Computed values

rhombohedral InScTe$_3$ (space group #160) by HSE06 => volume of the conventional unit cell (hexagonal axes) 511.6 Å³, number of atoms in the cell 15
trigonal Na$_2$O$_9$W$_2$Zn$_2$ (space group #165) by HSE06 => cell volume 360.3 Å³, number of formula units Z 2
monoclinic AuBr$_3$Rb (space group #12) by r²SCAN => unit cell volume (Z = 4) 683.8 Å³
monoclinic antimony(III) oxyfluoride (space group #14) by PBEsol+D3 => unit cell volume 175.8 Å³, number of formula units Z 4